Crystal, Symmetry, Functional, Result
RbSbF6, "R-3, #148", DFT-r2SCAN, "unit cell volume (hexagonal axes, Z = 3) 386.6 Å³; volume per atom 16.11 Å³"
Ba2Bi2S5 (barium bismuth sulfide), "C2/m, #12", DFT-r2SCAN, unit cell volume (Z = 2) 546.3 Å³; volume per atom 30.35 Å³
SrIrSi4 (strontium iridium silicide), "Pmma, #51", DFT-PBEsol, cell volume 212.2 Å³; number of atoms in the cell 12
Ba4In6O13 (barium indium oxide), "Iba2, #45", HSEsol, unit cell volume 1406 Å³; number of atoms in the cell 92
KNaCrN2 (potassium sodium chromium nitride), "P-1, #2", DFT-r2SCAN, unit cell volume (10 atoms) 149.8 Å³
FeB-type TiSi, "Pnma, #62", vdW-DF3-opt2, cell volume 117.7 Å³; number of atoms in the cell 8; volume per atom 14.71 Å³
Ti2InN, P63/mmc, DFT-PBEsol, unit-cell volume (Z = 2) 112.0 Å³
Pd4Au3Al intermetallic, "I4/mmm, #139", DFT-PBEsol, conventional cell volume (Z = 2) 245.1 Å³
K3VSe4 (potassium vanadium selenide), "I-43m, #217", r2SCAN+SOC, cell volume V (16 atoms) 500.4 Å³
Ta3VSe10 (tantalum vanadium selenide), "Cm, #8", DFT-PBEsol, unit-cell volume (28 atoms) 787.7 Å³
diamond cubic Si, "Fd-3m, #227", WC, unit-cell volume 160.8 Å³; number of atoms in the cell 8
RaTiS3, P63/mmc, r2SCAN+rVV10, cell volume V 237.1 Å³; number of atoms in the cell 10
NbZrInC (niobium zirconium indium carbide), "P-3m1, #164", SevenNet-l3i5 (machine-learned potential), cell volume V (8 atoms) 139.0 Å³
Ca2LaGa3O8, Pmc21, DFT-HSE06, volume of the conventional unit cell 335.2 Å³; number of atoms in the cell 28; volume per atom 11.97 Å³
alpha-GeS, -, rev-vdW-DF2, cell volume (8 atoms) 168.1 Å³
RuCo2Si4 (ruthenium cobalt silicide), "R-3m, #166", GFN1-xTB (tight binding), unit cell volume (hexagonal axes) 299.4 Å³; number of formula units Z 3
Sc3TiCo4 intermetallic, "P4/mmm, #123", DFT-r2SCAN, volume of the unit cell 119.3 Å³; number of atoms in the cell 8
Cd2SeTe, "R3m, #160", DFT-PBEsol, unit-cell volume (hexagonal axes) 374.6 Å³; number of formula units Z 3
ZnAuAgSiSe4, "I-4, #82", DFT-HSE06, unit cell volume (Z = 2) 387.5 Å³
Sc4CoPd2Zn intermetallic, "R-3m, #166", DFT-r2SCAN, "volume of the unit cell (hexagonal axes, 24 atoms) 421.0 Å³; volume per atom 17.54 Å³"
MnCoAl2, I4/mmm, DFT-r2SCAN, unit cell volume (Z = 2) 100.3 Å³
Nb7Mo2O9, P4/mmm, DFT-r2SCAN, unit cell volume 221.9 Å³; number of atoms in the cell 18; volume per atom 12.33 Å³
Sr2Ni3Al9 intermetallic, "C2/c, #15", DFT-r2SCAN, cell volume 938.6 Å³; number of atoms in the cell 56
CaRu2Be2 intermetallic, "I4/mmm, #139", DFT-r2SCAN, unit cell volume (10 atoms) 151.3 Å³
PbSiGe2, "P-4m2, #115", DFT (LDA), unit cell volume 97.97 Å³; number of atoms in the cell 4
RuW2AlN4 (ruthenium tungsten aluminum nitride), "P3m1, #156", PET-OMat-S (machine-learned potential), cell volume V 92.29 Å³; number of atoms in the cell 8; volume per atom 11.54 Å³
Rb2SrSn2S4 (rubidium strontium tin sulfide), "C2/m, #12", DFT-r2SCAN, unit cell volume 550.1 Å³; number of formula units Z 2
normal spinel Al2MgO4, -, LDA+U, cell volume 518.9 Å³; number of atoms in the cell 56; volume per atom 9.266 Å³
MgPtIn intermetallic, "F-43m, #216", DFT-r2SCAN, conventional cell volume 252.4 Å³; number of formula units Z 4; volume per atom 21.03 Å³
beta-Si3N4, "P63/m, #176", PET-MAD-S 1.6 (machine-learned potential), unit-cell volume (Z = 2) 145.5 Å³
Al2Ti5C3 MAX phase, -, DFT-r2SCAN, "unit cell volume (hexagonal axes, Z = 3) 394.5 Å³; volume per atom 13.15 Å³"
pyrite-type SiP2, -, r2SCAN-L, volume of the unit cell 187.6 Å³; number of formula units Z 4